DFT results

compound & space group & theory & vibrational entropy S_vib at T = 50 K [J/(mol K)] & vibrational entropy S_vib at T = 100 K [J/(mol K)] & vibrational entropy S_vib at T = 200 K [J/(mol K)] & vibrational entropy S_vib at T = 298 K [J/(mol K)] & vibrational entropy S_vib at T = 600 K [J/(mol K)] & vibrational entropy S_vib at T = 1000 K [J/(mol K)] \\
\hline
orthorhombic Fe₃BO₆ & Pnma & r²SCAN+U & 4 & 26 & 87 & 147 & 286 & 405 \\